{"compound": "trigonal Ba₃CdTa₂O₉", "space_group": "P-3m1, no. 164", "system": "In atom occupying a Cd lattice site, at the defect's most favorable μ limit", "method": "r2SCAN with HSE06 band edges", "formation energy (EF = Eg/2) [eV]": -0.80}